Computed values

Hg<sub>2</sub>Mo<sub>2</sub>O<sub>7</sub> (space group P-1, No. 2) by DFT-HSE06 -> calculated smallest valence-to-conduction band separation at the same k-point 3.03 eV, calculated band gap with SOC 3.04 eV, calculated min. direct gap (incl. SOC) 3.04 eV
amorphous Ge25Te40Se35 by r2SCAN+rVV10 (remark: a learned potential made the glass; this method failed its lab check; its conductivities tend to be low) -> k<sub>AF</sub> (T = 600 K) 0.127 W/m·K
Ba<sub>2</sub>NiPt<sub>6</sub>Si (space group R-3m, No. 166) by DFT-r2SCAN -> barium 5d density of states at the Fermi energy per eV per barium atom 0.12, nickel 3d density of states at the Fermi energy per eV per nickel atom 0.85, platinum 5d density of states at the Fermi energy per eV per platinum atom 0.31, silicon 3p density of states at the Fermi energy per eV per silicon atom 0.22
C<sub>6</sub>H<sub>16</sub>GaNO (space group P2<sub>1</sub>, No. 4) by DFT-r2SCAN -> band gap E<sub>g</sub> neglecting spin-orbit coupling (r2SCAN) 5.10 eV
SrCoIrB<sub>2</sub> (space group I-4m2, No. 119) by DFT-r2SCAN -> strontium 4d density of states at the Fermi energy per eV per strontium atom 0.16, cobalt 3d density of states at the Fermi energy per eV per cobalt atom 0.32, iridium 5d density of states at the Fermi energy per eV per iridium atom 0.11, boron 2p density of states at the Fermi energy per eV per boron atom 0.11
K2TcBr5Cl (space group I4mm) by r2SCAN+rVV10 -> Néel temperature 12 K, molecular-field ordering temperature 33 K, Curie–Weiss θ -89 K, magnon bandwidth W 10 meV, fastest spin-wave speed 8.2 km s⁻¹
Fe<sub>2</sub>PtCu (space group Cmmm, No. 65) by DFT-r2SCAN -> Re ε<sub>r</sub> at 633 nm wavelength -5.9, ε″(633 nm) 22
SrCu<sub>2</sub>O<sub>2</sub>(100)/MgPdF<sub>6</sub>(01-12) by r2SCAN+rVV10 -> work of separation (WoS) 1.92 J/m², shortest interatomic distance across the interface 1.90 angstrom, interface dipole barrier -3.70 eV
Ag<sub>2</sub>Se<sub>2</sub>O<sub>7</sub> (space group P2<sub>1</sub>/c, No. 14) by DFT-r2SCAN -> V<sub>zz</sub>(Ag) 3.61 ×10²¹ V/m², EFG asymmetry parameter η at the Ag site 0.19, V<sub>zz</sub>(Se) 16.4 ×10²¹ V/m², EFG asymmetry parameter η at the Se site 0.04
ScMn<sub>6</sub>Sn<sub>6</sub> (space group P6/mmm, No. 191) by DFT-r2SCAN -> mean atomic volume 19 Å3/atom
Zr<sub>2</sub>TiS<sub>3</sub>Se<sub>3</sub> (space group R3, No. 146) by r2SCAN+rVV10 -> min. optical phonon freq. at Γ (imag. as negative) 65.96 1/cm
HgAu2S2 (space group C2/m) by r2SCAN+rVV10 -> effective mass of electrons in the layer plane 0.20 m_0, m<sub>e</sub>* (DOS) 0.39 m_0, effective conduction band density of states (300 K) 6.1e+18 per cm³, spacing of the two lowest CBs 1.56 eV, effective mass of holes 0.79 m_0, effective hole mass in the layer plane 0.91 m_0
InSbTe<sub>3</sub> (space group Pnma, No. 62) by r2SCAN+rVV10 -> ΔE<sub>hull</sub> 36 meV/atom, cohesive energy of the solid 2.83 eV/atom, calculated density 5.90 g/cm3, ΔE<sub>f</sub> with SOC -0.231 eV/atom
KNaSe (space group P4/nmm) by MACE-MPA-0 (machine-learned potential) (remark: without LO-TO splitting) -> highest-frequency Γ mode without LO–TO splitting 199 1/cm
Y2IrPtIn4 (space group Amm2) by DFT-r2SCAN -> bulk modulus B<sub>0</sub> 102 GPa
hexagonal Sb2Te (space group P-3m1), dilute In solute by r2SCAN+rVV10 (remark: it replaces Sb) -> solution energy E<sub>sol</sub> at solute saturation 0.09 eV, change in volume on solute incorporation -6.5 Å³ per solute atom
RbTbS<sub>2</sub>(10-14)/SnO<sub>2</sub>(101), coincidence cell 2 by r2SCAN+rVV10 -> work of separation (WoS) 0.937 J/m², shortest interatomic distance across the interface 2.31 angstrom, interface dipole barrier -1.52 eV
YCr<sub>2</sub>Si<sub>2</sub> (space group I4/mmm, No. 139) by DFT-r2SCAN -> CIELAB lightness 77, CIELAB a* 4, CIELAB b* 9, CIELAB chroma C* 10
Sc<sub>3</sub>Ru<sub>2</sub>PdSn<sub>3</sub> (space group P-62m, No. 189) by DFT-r2SCAN -> ΔE<sub>f</sub> -0.7 eV/atom
C<sub>4</sub>H<sub>12</sub>F<sub>3</sub>FeN<sub>2</sub>O<sub>4</sub>S (space group P-1, No. 2) by r2SCAN+rVV10 -> second-order elastic constant C<sub>44</sub> 10.8 GPa, second-order elastic constant C<sub>55</sub> 12.3 GPa, second-order elastic constant C<sub>66</sub> 16.5 GPa, second-order elastic constant C<sub>14</sub> 3.5 GPa, second-order elastic constant C<sub>15</sub> 7.2 GPa, second-order elastic constant C<sub>16</sub> 0.1 GPa
gamma-CuBr by BEEF-vdW -> C<sub>33</sub> 42.8 GPa, C<sub>44</sub> 15.5 GPa, C<sub>66</sub> 15.5 GPa; vs measured: C44 14.7 GPa
Rb<sub>2</sub>SrThS<sub>4</sub> (space group P2/m, No. 10), vacancy on the Sr sublattice by r2SCAN+rVV10 with HSE06 band edges (remark: further charges may be stable) -> N<sub>unpaired</sub> (q = +3) 1, N<sub>unpaired</sub> (q = +2) 0.00, N<sub>unpaired</sub> (q = -1) 1, N<sub>unpaired</sub> (q = -2) 0.00
spinel CuTi2S4 (space group Fd-3m), (310) surface by DFT-PBEsol -> surface energy per unit area 0.7 J/m²
SrPdPtSn (space group R3m) by DFT-r2SCAN -> plasma frequency ω<sub>p</sub> 5.83 eV, Fermi-surface rms average of v<sub>F</sub> 8.46 ×10⁵ m/s, ρλ 13.0 ×10⁻¹⁶ Ω m², lowest Drude plasma frequency 2.62 eV, largest principal plasma frequency 6.90 eV, product of bulk resistivity and mean free path (ρ<sub>0λ</sub>) along the optimal axis 9.51 ×10⁻¹⁶ Ω m²